{"formula": "ZnIn2Te4", "sg": "P-42m", "case": "holes", "xc": "r2SCAN+SOC", "remark": "The undoped crystal's own electrons and holes change the coefficient by 10 μV/K or more up to 10¹⁸ per cm³ at 900 K, and the second set's often at heavier doping and lower temperature too. Those values hang on the gap, and on giving electrons and holes the same relaxation time. r2SCAN usually makes a gap too narrow. HSE06 gives these bands a gap of 1.23 eV", "Seebeck coefficient at 600 K (doping 1e+18 per cm³) [μV/K]": 546, "Seebeck coefficient at 600 K (doping 1e+19 per cm³) [μV/K]": 355, "Seebeck coefficient at 600 K (doping 1e+20 per cm³) [μV/K]": 197, "Seebeck coefficient at 600 K (doping 1e+21 per cm³) [μV/K]": 83}
{"formula": "SrZnAsF", "sg": "P4/nmm", "case": "electrons as charge carriers", "xc": "r2SCAN+SOC", "remark": "The undoped crystal's own electrons and holes change the coefficient by 10 μV/K or more up to 10¹⁸ per cm³ at 900 K, and the second set's often at heavier doping and lower temperature too. Those values hang on the gap, and on giving electrons and holes the same relaxation time. r2SCAN usually makes a gap too narrow. HSE06 gives these bands a gap of 1.42 eV", "Seebeck coefficient at 600 K (doping 1e+18 per cm³) [μV/K]": -468, "Seebeck coefficient at 600 K (doping 1e+19 per cm³) [μV/K]": -273, "Seebeck coefficient at 600 K (doping 1e+20 per cm³) [μV/K]": -99}
{"formula": "witherite (BaCO3)", "sg": "Pnma", "case": "holes", "xc": "HSE06+SOC", "Seebeck coefficient at 600 K (doping 1e+18 per cm³) [μV/K]": 779, "Seebeck coefficient at 600 K (doping 1e+19 per cm³) [μV/K]": 580, "Seebeck coefficient at 600 K (doping 1e+20 per cm³) [μV/K]": 382, "Seebeck coefficient at 600 K (doping 1e+21 per cm³) [μV/K]": 185}
{"formula": "C₁₆H₆O₈Pb₂", "sg": "C2/m", "case": "hole carriers", "xc": "HSE06+SOC", "Seebeck coefficient at 600 K (doping 1e+18 per cm³) [μV/K]": 654, "Seebeck coefficient at 600 K (doping 1e+19 per cm³) [μV/K]": 456, "Seebeck coefficient at 600 K (doping 1e+20 per cm³) [μV/K]": 257, "Seebeck coefficient at 600 K (doping 1e+21 per cm³) [μV/K]": 63}
{"formula": "CsBeF₃", "sg": "Pnma", "case": "electrons as charge carriers", "xc": "HSE06+SOC", "Seebeck coefficient at 600 K (doping 1e+18 per cm³) [μV/K]": -500, "Seebeck coefficient at 600 K (doping 1e+19 per cm³) [μV/K]": -305, "Seebeck coefficient at 600 K (doping 1e+20 per cm³) [μV/K]": -131}
{"formula": "alpha-Y₂Si₂O₇", "case": "hole carriers", "xc": "r2SCAN+SOC", "remark": "The holes are so heavy that they may hop rather than move in bands, which the calculation assumes", "Seebeck coefficient at 600 K (doping 1e+18 per cm³) [μV/K]": 762, "Seebeck coefficient at 600 K (doping 1e+19 per cm³) [μV/K]": 564, "Seebeck coefficient at 600 K (doping 1e+20 per cm³) [μV/K]": 366, "Seebeck coefficient at 600 K (doping 1e+21 per cm³) [μV/K]": 168}
{"formula": "beta-SnS", "sg": "Cmcm", "case": "hole carriers", "xc": "r2SCAN+SOC", "remark": "The undoped crystal's own electrons and holes change the coefficient by 10 μV/K or more up to 10¹⁸ per cm³ at 600 K and up to 10¹⁹ at 900 K, and the second set's often at heavier doping and lower temperature too. Those values hang on the gap, and on giving electrons and holes the same relaxation time. r2SCAN usually makes a gap too narrow. HSE06 gives these bands a gap of 0.55 eV", "Seebeck coefficient at 600 K (doping 1e+18 per cm³) [μV/K]": 277, "Seebeck coefficient at 600 K (doping 1e+19 per cm³) [μV/K]": 258, "Seebeck coefficient at 600 K (doping 1e+20 per cm³) [μV/K]": 122}
{"formula": "delafossite CuInO₂", "sg": "R3̄m", "case": "hole carriers", "xc": "r2SCAN+SOC", "remark": "The undoped crystal's own electrons and holes change the coefficient by 10 μV/K or more up to 10¹⁹ per cm³ at 600 K and up to 10²⁰ at 900 K, and the second set's often at heavier doping and lower temperature too. Those values, of which some even have their sign reversed, hang on the gap, and on giving electrons and holes the same relaxation time. r2SCAN usually makes a gap too narrow. HSE06 gives these bands a gap of 1.68 eV", "Seebeck coefficient at 600 K (doping 1e+18 per cm³) [μV/K]": 281, "Seebeck coefficient at 600 K (doping 1e+19 per cm³) [μV/K]": 644, "Seebeck coefficient at 600 K (doping 1e+20 per cm³) [μV/K]": 457, "Seebeck coefficient at 600 K (doping 1e+21 per cm³) [μV/K]": 258}